## ordered Rb0.5Li0.5TlO2 [R3m], element: Li, temperature: 600, vacancies: 2
PET-MAD, by classical dynamics results
log10 of Li's tracer diffusion coefficient (or its upper limit) at 600 K with 2% of its sites empty, in dynamics under a universal potential: -5.29 cm²/s
log10 of Li's ionic conductivity (or its upper limit) at 600 K with 2% of its sites empty, in dynamics under a universal potential: -0.80 S/cm
activation energy of Li's diffusion with 2% of its sites empty, in dynamics under a universal potential: 0.26 eV